Calculated properties

When CeMnSi (P4/nmm, #129) is calculated with DFT (r2SCAN), the volume scaling exponent of the magnetic moment is 0.63 and the bulk modulus (K) is 61.2 GPa.
We ran r2SCAN+U on NiTi3V2(PO4)6 (R3) and found that its volume scaling exponent of the magnetic moment is -0.01 and its bulk modulus (K) is 136 GPa.
When V3Rh2Ir (Cmmm, #65) is calculated with DFT (r2SCAN), the volume scaling exponent of the magnetic moment is 6.02 and the bulk modulus (K) is 233 GPa.
When CoAuZn2 (P4/mmm) is calculated with DFT (r2SCAN), the volume scaling exponent of the magnetic moment is 1.30 and the bulk modulus (K) is 135 GPa.